formula  symmetry  theory  remark  total spin moment [μB per formula unit]
O₆RuY₂  C2/c  r²SCAN+rVV10  -  0.00
CsSe₂V  C2/c  PBEsol+SOC  -  0.65
AsCrPd  Pnma  PBEsol+SOC  -  3.01
CuSb₃Ti₂  P4̄m2  r²SCAN  the magnetic order is undecided  0.45
Cl₂CuFV  P2/m  r²SCAN  not the ground state  3.00
h-LuMnO₃  P6₃cm  vdW-DF2  in its own antiferromagnetic order  0.00
BiNaO₂  Cc  r²SCAN+rVV10  -  0.00
AgMgScSe₃  R3m  r²SCAN  -  0.00
BBaNaO₃  C2/m  r²SCAN  -  0.00
Mn₂NbPt₃  P4/mmm  r²SCAN  -  0.00
AgCsS₃U  Cmcm  r²SCAN+rVV10  -  2.00
As₂Cd₃HgIn₂S₄  P1  HSEsol  -  0.00
La2O3-type N₃U₂  -  r²SCAN  -  3.0
HfPaU  P6₃/mmc  r²SCAN  -  0.00
In3O  R-3m  r²SCAN  -  0.00
AgAuBr₂Cl₂  C2/c  vdW-DF3-opt2  -  0.00
Ba₂Ir₃O₁₀  C2/m  r²SCAN  -  0.00
As₂MnO₈Sn  C2/m  GGA-PBE  another spin order may be lower  4.99
MnCo3  I4/mmm  GGA-PBEsol  doubtful  0.04
La2GaGe2  Cmcm  LDA  -  0.00
N₃Y₂Zr  Immm  r²SCAN  -  0.00
K3Cu3P2  R-3m  r²SCAN+rVV10  -  0.00
Ga₃Hf₃Mn₂  P6₃/mcm  GGA-PBE  another spin order may be lower  4.41
CaHf₂N₃  C2/m  r²SCAN+rVV10  -  0.00